formula	space group	functional	calculated band gap [eV]
Ba2SnO2Se2	I4/mmm	HSE06	0.98